Computed values

[r²SCAN+rVV10 with HSE06 band edges] Fm-3m RbCl(100) on top of Pmn2_1 Ag3PS4(100): valence offset (film less substrate) = -2.02 eV, conduction offset (film less substrate) = 1.98 eV
[r²SCAN] Fe3 Ge1(1 1 0) slab (space group No. 221): work function = 4.03 eV
[r²SCAN with spin–orbit coupling] Pb1 Po1 (space group No. 225) (remark: The undoped crystal's own electrons and holes change the coefficient by 10 μV/K or more up to 10¹⁹ per cm³ at 300 K, up to 10²⁰ at 600 K and up to 10²⁰ at 900 K, and the second set's often at heavier doping and lower temperature too. Those values hang on the overlap, and on giving electrons and holes the same relaxation time. r2SCAN can close a real gap. HSE06 gives these bands no gap): undoped conductivity over relaxation time (300 K) = 15 ×10¹⁸ per Ω m s, undoped conductivity over relaxation time (600 K) = 33 ×10¹⁸ per Ω m s, undoped conductivity over relaxation time (900 K) = 55 ×10¹⁸ per Ω m s
[r²SCAN] MnPd8Au2 (space group C2/m): states at Fermi level with spin-orbit coupling = 0.86 per eV per atom
[DD-r²SCANH with spin-orbit coupling] Hf1 O4 Sn1 (space group No. 15): calculated band gap = 5.84 eV
[r²SCAN] Ba2Si (space group Pnma), (101) surface, ending in Ba over Si and, on the other side, ending in Ba over BaSi: mean surface energy = 0.59 J/m², mean tensile surface stress averaged over directions = 0.7 N/m
[r²SCAN] Au3 Cu1 La3 (space group No. 44): bulk modulus = 69 GPa
[r²SCAN] orthorhombic perovskite NaMgH3, at T = 300 K: lattice thermal conductivity (a) = 6.3 W/(m K), lattice thermal conductivity (b) = 6.2 W/(m K), lattice thermal conductivity (c) = 5.5 W/(m K)